Computed values

| compound | symmetry | method | result | measured |
|---|---|---|---|---|
| KFe2N2 | I4/mmm, no. 139 | DFT-PBE | E_f -0.16 eV per atom | - |
| RbH | Pm-3m | DFT-r2SCAN | ρ_calc 3.16 g/cm³; ΔE vs. competing phases 36 meV/atom; crystal binding energy relative to isolated atoms 1.76 eV per atom | RbH (Fm-3m): cohesive energy 1.82 eV per atom; RbH (cubic, Fm-3m): density 2.6 g/cm³ (298 K) |
| SbB3N4 | P-43m, no. 215 | DFT-PBEsol | cell volume per atom 8.3 A^3/atom | - |
| CsKPb2Br6 | P4/mmm, no. 123 | HSE06@PBE | calculated Eg^dir 2.126 eV | - |
| Rh3Sn4 | I4_1/a, no. 88 | DFT-r2SCAN | vF (rms) 3.40 10⁵ m/s | - |
| CaV2O6 | C2/m | r²SCAN+rVV10 | max. Brillouin FOM (n⁷p²/ρv) 1687.7 10⁻⁹ m² s/kg | - |
| HfMoC2 | P-4m2, no. 115 | DFT-r2SCAN | E_f -0.10 eV per atom | - |
| Ba3PtHg | I4mm, no. 107 | DFT-r2SCAN | ρ_calc 7.06 g/cm³; ΔE vs. competing phases 89 meV/atom; crystal binding energy relative to isolated atoms 3.03 eV per atom; density of states at the Fermi level 0.71 per eV per atom | - |